* La2OTe2 (space group Ibam): r2SCAN with spin–orbit coupling (remark: The undoped crystal's own electrons and holes change the coefficient by 10 μV/K or more up to 10¹⁸ per cm³ at 600 K and up to 10¹⁹ at 900 K, and the second set's often at heavier doping and lower temperature too. Those values, of which some even have their sign reversed, hang on the gap, and on giving electrons and holes the same relaxation time. r2SCAN usually makes a gap too narrow. HSE06 gives these bands a gap of 0.59 eV) Seebeck coefficient along a at zero doping and T = 300 K 145 μV/K, Seebeck coefficient along a at zero doping and T = 600 K 57 μV/K, Seebeck coefficient along a at zero doping and T = 900 K 31 μV/K, thermoelectric power of the undoped crystal parallel to the b axis at 300 K -404 μV/K, thermoelectric power of the undoped crystal parallel to the b axis at 600 K -258 μV/K, thermoelectric power of the undoped crystal parallel to the b axis at 900 K -209 μV/K
* Ag7Al (space group Fm-3m), point defect Tl_Al, 1 in 4: LDA (remark: doubtful) mean density of states in a window of roughly ±0.4 eV centred on EF 0.260 states/eV per atom
* Th2N2Se (space group P-3m1), -2% uniaxial strain along [1-100]: r²SCAN volume per atom 20.2 Å³/atom
* nickel gallium sulfide (NiGa2S4) (space group C2): r²SCAN largest local spin moment inside an integration sphere 1.38 Bohr magnetons